Calculated properties

With PBEsol, we obtain for calcium cyanamide [P6_3/mmc, hexagonal] a unit cell volume of 114.2 Å³ and a number of atoms in the cell of 8.
With PBEsol, we obtain for spinel cobalt chromite a volume of the conventional unit cell of 569.1 Å³ and a number of formula units Z of 8.
Calculations on RbZn4P2As [P4/mmm, tetragonal] with PBEsol yield a unit cell volume of 165.2 Å³ and a number of atoms in the cell of 8.
Calculations on Ag14AuSn [Amm2, orthorhombic] with r2SCAN yield a unit cell volume (Z = 2) of 565.1 Å³.
With HSE06, we obtain for YBiIn2O6 [P-6m2, hexagonal] a unit-cell volume (Z = 2) of 292.6 Å³.
With PBEsol, we obtain for Y2PdInGe4 [P4/mmm, tetragonal] a volume of the conventional unit cell (Z = 1) of 154.0 Å³ and a volume per atom of 19.25 Å³.
With HSE06, we obtain for ceria (CeO2) [Fm-3m, cubic] a unit cell volume (12 atoms) of 157.0 Å³.
Calculations on ZrTiTa2Nb4Ge4 [I4mm, tetragonal] with PET-OMAD-S (machine-learned potential) yield a cell volume of 408.4 Å³ and a number of atoms in the cell of 24.
With HSE06, we obtain for Sr3NiO4 [Pm-3m, cubic] (remark: not the ground state) a cell volume of 122.9 Å³ and a number of atoms in the cell of 8.
Calculations on HfTa2V3N6 [P-6m2, hexagonal] with OFR2 yield a unit cell volume (12 atoms) of 116.5 Å³.
Calculations on Ga3Al2As5 [C2/m, monoclinic] with PBEsol yield a cell volume V of 370.5 Å³ and a number of formula units Z of 2.
Calculations on CdMg3O4 [P-4m2, tetragonal] with HSE06 yield a unit cell volume of 102.9 Å³, a number of atoms in the cell of 8 and a volume per atom of 12.87 Å³.